* Au4ZnIn (Imma): r2SCAN meta-GGA nearest neighbours (Au–Zn) 2.65 Å, nearest neighbours (Au–In) 2.89 Å
* Mo3(PO4)4 (No. 14): r²SCAN+U nearest neighbours (P–O) 1.50 Å, nearest neighbours (Mo–O) 1.92 Å
* Zr2Nb2C3 (C2/m): r2SCAN meta-GGA nearest neighbours (Nb–C) 2.17 Å, nearest neighbours (Zr–C) 2.29 Å
* Sc3Mg3Ag2 (No. 47): r2SCAN meta-GGA nearest neighbours (Mg–Mg) 2.95 Å, nearest neighbours (Sc–Ag) 2.96 Å, nearest neighbours (Sc–Mg) 2.98 Å
* Sr3CaMg2 (P4/mmm): r2SCAN meta-GGA nearest neighbours (Sr–Mg) 3.62 Å, nearest neighbours (Sr–Ca) 4.12 Å
* Mg6CrVO8 (P4/mmm): r²SCAN+U nearest neighbours (Cr–O) 2.08 Å, nearest neighbours (Mg–O) 2.10 Å, nearest neighbours (V–O) 2.13 Å
* Mo3Mn (No. 223): r2SCAN meta-GGA nearest neighbours (Mo–Mo) 2.47 Å, nearest neighbours (Mo–Mn) 2.76 Å
* ScUZr2N4 (No. 10): r2SCAN meta-GGA nearest neighbours (Sc–N) 2.28 Å, nearest neighbours (Zr–N) 2.29 Å, nearest neighbours (U–N) 2.32 Å
* Sc4PtAg3 (P4/mmm): r2SCAN meta-GGA nearest neighbours (Sc–Pt) 2.85 Å, nearest neighbours (Sc–Ag) 2.94 Å
* La3Pd2Pt2Ge4 (No. 71): r2SCAN meta-GGA nearest neighbours (Pd–Ge) 2.49 Å, nearest neighbours (Pt–Ge) 2.50 Å, nearest neighbours (La–Pd) 3.24 Å, nearest neighbours (La–Ge) 3.27 Å
* BaHoCuTe3 (No. 63): r²SCAN+rVV10 nearest neighbours (Cu–Te) 2.64 Å, nearest neighbours (Ho–Te) 3.00 Å, nearest neighbours (Ba–Te) 3.45 Å
* SrCa3Mn3TiO12 (No. 38): r²SCAN+U nearest neighbours (Mn–O) 1.84 Å, nearest neighbours (Ti–O) 1.89 Å, nearest neighbours (Ca–O) 2.57 Å, nearest neighbours (Sr–O) 2.70 Å